| Crystal | Space group | Case | lab value | Functional | Result |
|---|---|---|---|---|---|
| GaPtPdMg | F-43m | - | - | r²SCAN | formation energy from the elements -0.76 eV per atom |
| UTl2Cl6 | P21/c | - | - | r2SCAN+U | Nv at 300 K 4.8e+20 cm⁻³; energy separation to the next valence band of the same spin 0.00 eV; splitting between the highest spin-up and highest spin-down valence states 1.13 eV |
| La2BaO4 | Fd-3m | - | - | r²SCAN | formation energy from the elements -3.41 eV per atom |
| Cr2FeIr3 | Cmmm | - | - | r²SCAN | plasma frequency ωp 4.03 eV; root mean square (RMS) electron velocity on the Fermi surface 3.62 ×10⁵ m/s; electrical resistivity times electron MFP 11.7 ×10⁻¹⁶ Ω m²; minimum plasma frequency 3.17 eV; maximum plasma frequency 4.72 eV; figure of merit ρλ along the optimal transport axis 8.70 ×10⁻¹⁶ Ω m² |
| Sr3Al2O6 | I4/mmm | -1.2% biaxial strain in the (100) plane | unstrained Sr3Al2O6 (Pa-3): band gap = 6.3 eV | HSE06 | theoretical minimum direct band gap 3.928 eV |
| Hf2GeO6 | Pbcn | - | - | r²SCAN | average volume per atom 11.0 Å³ per atom |
| cadmium germanium nitride | I-4m2 | - | - | HISS | lowest q = 0 optical phonon frequency ν_opt (minus sign if imaginary) 77.55 cm-1 |
| W3Zn2O8 | R3m | - | - | r2SCAN+U | volumetric mass density 8.98 g/cm³ |
| NiVSi | Pnma | - | - | r²SCAN | volume dependence of the magnetic moment, ∂ln m/∂ln V 4.30; bulk modulus 169 GPa |
| BaSrIn4O8 | Pm | - | - | G0W0+BSE | reflectance (589 nm) 11.31 %; real part of the complex refractive index at 589 nm 2.014 |
| TiAgTeO6 | C2/c | - | - | r²SCAN | mean Ag Bader volume 16.0 Å^3; mean Ti Bader volume 7.0 Å^3; mean Te Bader volume 8.5 Å^3; mean O Bader volume 13.4 Å^3 |
| IrBa6S2Br3 | C2/m | - | - | r2SCAN+rVV10 | E above hull 13 meV atom⁻¹; cohesion energy 4.46 eV per atom; volumetric mass density 5.20 g/cm³; formation energy E_f calculated with spin–orbit coupling (SOC) -1.826 eV per atom |